Simulation summary

Crystal; Symmetry; Functional; E(VB) − E(VB−1) [eV]
GeIBr; P3m1; r2SCAN+rVV10; 0.78
V3Nb2Cu15S20; P-42m; r2SCAN meta-GGA; 0.01
Y4BaSi5O17; P21/m; r2SCAN meta-GGA; 0.00
Ca(OH)Br (calcium hydroxybromide); C2/m; r2SCAN+rVV10; 0.15